formula	symmetry	functional	result
Y2Fe2Cl	P63/mmc	DFT (r2SCAN)	unit-cell volume (10 atoms) 207.2 Å³
tetragonal BiOBr	#129	optB88-vdW	cell volume 131.8 Å³; number of atoms in the cell 6; volume per atom 21.97 Å³
Mo4RuPd3	#99	DFT-PBEsol	unit cell volume (Z = 1) 118.2 Å³
Pd3Al	I4/mcm	DFT (r2SCAN)	volume of the unit cell 232.9 Å³; number of formula units Z 4; volume per atom 14.56 Å³
Zr5C4O	Immm	AM05	unit cell volume (Z = 2) 251.4 Å³
InGa3BP5	R3m	MACE-MPA-0 (machine-learned potential)	unit cell volume (hexagonal axes) 603.1 Å³; number of atoms in the cell 30
Ta5Ge	#65	PET-OMAD-S (machine-learned potential)	cell volume 205.2 Å³; number of formula units Z 2; volume per atom 17.10 Å³
ordered In0.5Al0.5As0.5Sb0.5	#6	PBE+D3	cell volume V (8 atoms) 234.3 Å³
NbPt	#123	DFT (LDA)	unit-cell volume 31.50 Å³; number of atoms in the cell 2
LuN2	#225	DFT-PBEsol	unit cell volume (12 atoms) 149.2 Å³; volume per atom 12.43 Å³
AlN	#194	PBE+D3(BJ)	cell volume V (Z = 2) 33.51 Å³
SrGa2SeS3	#70	DFT (r2SCAN)	unit-cell volume 5486 Å³; number of formula units Z 32
TaB2	#187	DFT (r2SCAN)	conventional cell volume 89.91 Å³; number of atoms in the cell 9; volume per atom 9.990 Å³
Nb6AlGa	#200	rSCAN	unit cell volume 137.6 Å³; number of formula units Z 1
FeIn2Ga2O6N	#186	r2SCAN+U	volume of the conventional unit cell (24 atoms) 278.2 Å³
HfWN2	P4/mmm	AM05	volume of the unit cell 42.16 Å³; number of atoms in the cell 4